Computed values

1. In5GaP4As2 [Cm]: DFT-PBEsol cell volume V 608.7 Å³, number of atoms in the cell 24
2. NV6 [P-31m, trigonal]: DFT-PBEsol cell volume V (7 atoms) 84.88 Å³
3. α-quartz O2Si [P3_121, trigonal]: DFT-PBEsol cell volume V 116.1 Å³, number of atoms in the cell 9, volume per atom 12.90 Å³
4. Ba3CaSr2 [Pm, monoclinic]: DFT-r2SCAN cell volume V 352.7 Å³, number of atoms in the cell 6
5. Mg3NbO5 [P-1, triclinic]: DFT-r2SCAN cell volume V (36 atoms) 389.2 Å³
6. O4TiZr [I-4m2, tetragonal]: MACE-MPA-0 (machine-learned potential) cell volume V (12 atoms) 161.0 Å³, volume per atom 13.41 Å³
7. CSi7 [Pmm2, orthorhombic]: MEAM (force field) cell volume V (8 atoms) 140.6 Å³
8. AlTi3N4 [Pm-3m]: DFT-r2SCAN cell volume V 74.16 Å³, number of formula units Z 1